Computed values

Calculations on Cu7Pb [Fm-3m] with r2SCAN-L yield a unit-cell volume (32 atoms) of 435.3 Å³ and a volume per atom of 13.60 Å³.
Calculations on ErPt2 Laves phase with HSE06+D3 yield a unit-cell volume of 419.0 Å³ and a number of formula units Z of 8.
Calculations on CsO9SbV3 [Pmn21] with PBE+U yield a unit-cell volume of 379.4 Å³ and a number of atoms in the cell of 28.
With DFT (r2SCAN), we obtain for BGaO5Si [P21/c] a unit-cell volume (Z = 4) of 372.5 Å³.
Calculations on β-Br3CsPb with PET-MAD-S 1.6 (machine-learned potential) yield a unit-cell volume (10 atoms) of 406.6 Å³.
With DFT (r2SCAN), we obtain for HfO4Pt [Cmmm] a unit-cell volume (12 atoms) of 141.0 Å³.
With DFT (r2SCAN), we obtain for GeMnPd [P-62m] a unit-cell volume of 139.1 Å³ and a number of formula units Z of 3.
Calculations on RhRuSnZr [F-43m] with DFT (r2SCAN) yield a unit-cell volume of 271.2 Å³, a number of atoms in the cell of 16 and a volume per atom of 16.95 Å³.
Calculations on In4N2PSb [Pm] with DFT (LDA) yield a unit-cell volume (8 atoms) of 169.4 Å³.
Calculations on TiNbC2 [R-3m] with DFT (PBEsol) yield a unit-cell volume (hexagonal axes, Z = 3) of 125.6 Å³.
Calculations on Mn2Si2Sr [P4mm] with PET-OMat-S (machine-learned potential) yield a unit-cell volume (Z = 1) of 113.8 Å³.
With DFT (r2SCAN), we obtain for Pb2Se5Sn8Te5 [Cm] a unit-cell volume (40 atoms) of 1241 Å³ and a volume per atom of 31.02 Å³.
Calculations on orthorhombic CoP with r2SCAN+D4 yield a unit-cell volume (8 atoms) of 89.52 Å³.
With DFT (PBEsol), we obtain for AgIn [P-6m2] a unit-cell volume of 39.85 Å³ and a number of formula units Z of 1.
Calculations on Am2NpO6 [P-3m1] with r2SCAN+U yield a unit-cell volume (9 atoms) of 117.9 Å³.
Calculations on AsCaCdCl [P-6m2] with SCAN yield a unit-cell volume (4 atoms) of 113.4 Å³.
Calculations on Br2O6Sb4Sr [I4/mmm] with HSE06+D3 yield a unit-cell volume (26 atoms) of 466.2 Å³.
With DFT (PBE), we obtain for FeSi-type RuSi [P213] a unit-cell volume (Z = 4) of 106.2 Å³.
With PET-MAD-S 1.6 (machine-learned potential), we obtain for Nb2W [P-1] a unit-cell volume of 104.1 Å³, a number of formula units Z of 2 and a volume per atom of 17.35 Å³.
Calculations on AlInN2 [P-6m2] with MACE-MPA-0 (machine-learned potential) yield a unit-cell volume of 51.95 Å³ and a number of formula units Z of 1.
With r2SCAN+rVV10, we obtain for CdCl4Na2 [Pbam] a unit-cell volume of 321.9 Å³ and a number of atoms in the cell of 14.
With DFT (r2SCAN), we obtain for Bi6O12Sn [R-3] a unit-cell volume (hexagonal axes) of 860.7 Å³, a number of atoms in the cell of 57 and a volume per atom of 15.10 Å³.
Calculations on MoNi2Ru2Si6Ta [Cm] with DFT (r2SCAN) yield a unit-cell volume (Z = 2) of 356.6 Å³ and a volume per atom of 14.86 Å³.
With DFT (PBEsol), we obtain for Hf3RuCN3 [Pm-3m] a unit-cell volume (8 atoms) of 89.95 Å³.